DFT results

Compound & Symmetry & Method & Remark & Result \\
\hline
MgTiF6 & No. 12 & rev-vdW-DF2 & - & unit-cell volume 222.6 Å³; number of formula units Z 2; volume per atom 13.91 Å³ \\
Y3Rh2Ni2Ge4 & No. 71 & GGA-PBE & - & volume of the conventional unit cell 405.2 Å³; number of atoms in the cell 22; volume per atom 18.42 Å³ \\
FeSe & No. 186 & PET-OMat-S (machine-learned potential) & not the ground state & unit cell volume (Z = 2) 85.80 Å³ \\
LiNbN2 & R-3m & PET-OMat-S (machine-learned potential) & - & volume of the unit cell (hexagonal axes, 12 atoms) 127.8 Å³ \\
Sr2RhAgN & No. 123 & r2SCAN+SOC & - & unit-cell volume (Z = 1) 111.0 Å³ \\
Fe4CoGa2 & No. 166 & LDA & - & conventional cell volume (hexagonal axes, Z = 3) 229.1 Å³; volume per atom 10.91 Å³ \\
Cu2CdGeTe2Se2 & No. 5 & PET-OMAD-S (machine-learned potential) & - & volume of the unit cell (Z = 2) 403.5 Å³; volume per atom 25.22 Å³ \\
SrCu4P2 & No. 166 & rVV10 & - & cell volume (hexagonal axes, Z = 3) 341.3 Å³ \\
Cu2HgSnS4 & No. 121 & HISS & - & conventional cell volume (16 atoms) 340.8 Å³; volume per atom 21.30 Å³ \\
NSe2Cl3 & No. 2 & r2SCAN+D4 & - & unit cell volume (12 atoms) 301.0 Å³ \\
Sr2I3Br & C2/m & r2SCAN+rVV10 & - & unit cell volume 995.8 Å³; number of formula units Z 4 \\
α-Cr & - & GGA-PBEsol & - & unit cell volume (2 atoms) 22.24 Å³ \\
ordered Zr0.8Hf0.2O2 & No. 71 & r2SCAN+D3(BJ)-ATM & - & unit cell volume 326.7 Å³; number of atoms in the cell 30 \\
PrYAl6 & No. 187 & r²SCAN & - & unit-cell volume (Z = 1) 164.6 Å³ \\
HfIrAl & No. 216 & GGA-PBEsol & - & volume of the conventional unit cell (12 atoms) 229.0 Å³ \\
Cu3Al4 & No. 160 & EAM (force field) & - & unit cell volume (hexagonal axes, Z = 3) 286.3 Å³ \\
CrNbS5 & No. 11 & r2SCAN+rVV10 & - & unit cell volume 262.4 Å³; number of atoms in the cell 14 \\
Zn2VO(PO4)2 & No. 108 & r2SCAN+U & - & unit cell volume (Z = 4) 720.2 Å³ \\
La2Ag2SiAl & No. 156 & r²SCAN & - & unit cell volume 148.3 Å³; number of atoms in the cell 6 \\
Na2Fe7F18 & No. 1 & r2SCAN+U & - & unit cell volume (Z = 1) 340.7 Å³; volume per atom 12.62 Å³ \\
Na3LiNb4O12 & No. 146 & GGA-PBEsol & - & cell volume V (hexagonal axes, 60 atoms) 699.9 Å³; volume per atom 11.67 Å³ \\
Ca2PbSnTe4 & No. 123 & HSE & - & unit cell volume (Z = 1) 264.4 Å³ \\
In2GaScN4 & No. 82 & GGA-PBEsol & - & volume of the unit cell 224.8 Å³; number of formula units Z 2 \\
Lu2Si2Se7 & C2/m & MACE-MPA-0 (machine-learned potential) & - & unit cell volume 626.3 Å³; number of atoms in the cell 22 \\